Nb₂Zn (I4/mmm, tetragonal) / HISS / calculated bandgap energy: 0.00 eV
silver thioarsenite (R3c, rhombohedral) / r2SCAN + spin-orbit coupling / a-axis electrical conductivity per relaxation time σ/τ of the undoped material at 900 K: 0.0023 ×10¹⁸ per Ω m s / undoped electrical conductivity over relaxation time along the c axis at 900 K: 0.0015 ×10¹⁸ per Ω m s
ordered Ga₀.₄Al₀.₆N (I4/mmm, tetragonal), under 8 GPa / r²SCAN (remark: doubtful: the result may have an error that comes from the set-up or the analysis) / lowest Γ-point phonon frequency excluding acoustic modes (imaginary reported as negative): 152.0 1/cm
Na4Tl3InO8 (R-3m) / HSE06 / calculated band gap including spin-orbit coupling: 2.07 eV
MgIn₆Ga₈ (R3̄, rhombohedral) / r²SCAN / hyperbolic window width: 0.00 eV / interband ε_2 averaged over 800–2500 nm: 102
Sr₄Al₆CrO₁₆ (I4̄m2, tetragonal), electrons as charge carriers / r2SCAN + spin-orbit coupling (remark: The electrons are so heavy that they may hop rather than move in bands, which the calculation assumes) / S (300 K, doping 1e+18 cm⁻³): -688 μV/K / S (300 K, doping 1e+19 cm⁻³): -490 μV/K / S (300 K, doping 1e+20 cm⁻³): -293 μV/K / S (300 K, doping 1e+21 cm⁻³): -100 μV/K
PtNi₅Al₆ (P4/mmm, tetragonal), neutral nickel monovacancy (site 3 of 3), 48-atom supercell / HSE06 / density of states N(E) averaged over approximately E_F ± 0.4 eV: 0.295 states/eV per atom
WMo₃S₂Se₆ (Pm, monoclinic), neutral selenium-on-sulfur antisite defect (next to 2 Mo and 1 W), 24-atom supercell, referenced to the pure elements / LDA (remark: doubtful: it includes the strain energy of another functional's geometry) / formation enthalpy: 0.73 eV
TbFe₆Ge₆ (Cmcm, orthorhombic) / r²SCAN / Tb 5d orbital occupancy per atom: 2.6 / normalized first moment of the occupied Tb 5d projected density of states about E_F: -3.51 eV / Fe 3d orbital occupancy per atom: 6.8 / normalized first moment of the occupied Fe 3d projected density of states about E_F: -2.92 eV / Ge 4s orbital occupancy per atom: 1.4 / normalized first moment of the occupied Ge 4s projected density of states about E_F: -9.34 eV
Ba₂Zn₁₅In₂ (R3̄m, rhombohedral) / r²SCAN / plasma energy ħω_p: 3.52 eV / rms electron group velocity at E_F: 6.59 ×10⁵ m/s / ρ_0λ product: 28.7 ×10⁻¹⁶ Ω m² / lowest free-carrier plasma energy: 3.44 eV / maximum Drude plasma frequency: 3.66 eV / ρλ product along the best axis: 27.1 ×10⁻¹⁶ Ω m²
Rh₂Zn₁₃ (P1̄, triclinic) / r²SCAN / DOS at the Fermi level: 0.28 per eV per atom
Cu2MgSnTe4 (I-4) / r2SCAN+rVV10 / effective mass of electrons: 0.23 m_e